compound; symmetry; functional; states at Fermi level with spin-orbit coupling [per eV per atom]
tetragonal HfNbIn2; P4/mmm, no. 123; r2SCAN; 0.45
rhombohedral Ni2AgSn4; R-3m, no. 166; r2SCAN; 0.35